First-principles data

- ScAuCo4 (F-43m): HISS total spin moment 6.17 μB per formula unit
- Sr2Co2O5 (Pbam): r2SCAN+U total spin moment 0.00 μB per formula unit
- Sc7Al (Fm-3m): r2SCAN total spin moment 0.00 μB per formula unit
- LiPd2Cu2 (I4/mmm): r2SCAN total spin moment 0.00 μB per formula unit
- KFeF4 (Cmcm): r2SCAN+rVV10 total spin moment 0.00 μB per formula unit
- tricobalt tetraoxide (I-4): r2SCAN+U total spin moment 3.00 μB per formula unit
- NaSrSn2P2 (P4mm): r2SCAN+rVV10 total spin moment 0.00 μB per formula unit
- NaLi5YSb3 (P6_3mc): HSE06 total spin moment 0.00 μB per formula unit
- Ca3In(BO3)3 (R-3): r2SCAN total spin moment 0.00 μB per formula unit
- CrMn2Ru (Fm-3m): r2SCAN total spin moment 10.30 μB per formula unit
- H4CuO2Cl2 (Pmna): TASK (remark: other calculations of this phase find no net moment) total spin moment 0.99 μB per formula unit
- TlCdO2Cl (R-3m): r2SCAN+rVV10 total spin moment 0.00 μB per formula unit
- Sr3NiO4 (R-3c): r2SCAN+U (remark: the magnetic order is undecided) total spin moment 0.00 μB per formula unit
- N2S3O (Cc): r2SCAN+rVV10 total spin moment 0.00 μB per formula unit
- Mn2HF3 (P4_2/m): r2SCAN+U total spin moment 0.00 μB per formula unit
- Al4W3Re2O21 (Pc): r2SCAN total spin moment 0.61 μB per formula unit
- beta-FeB (Pnma): revPBE total spin moment 1.24 μB per formula unit
- V4CdO10 (Amm2): AM05 (remark: another spin order may be lower) total spin moment 1.93 μB per formula unit
- V2ZrCrN4 (Pmmm): HISS (remark: another spin order may be lower) total spin moment 6.93 μB per formula unit
- Pa2Rh2Sn (P4/mbm): r2SCAN total spin moment 0.00 μB per formula unit
- KLiGeF6 (P312): r2SCAN total spin moment 0.00 μB per formula unit
- silver(I) selenide (Pnma): r2SCAN total spin moment 0.00 μB per formula unit
- ZnSi3ON4 (C2/m): r2SCAN total spin moment 0.00 μB per formula unit
- Cr2WSe5 (P-3): r2SCAN+rVV10 (remark: the magnetic order is undecided) total spin moment 6.01 μB per formula unit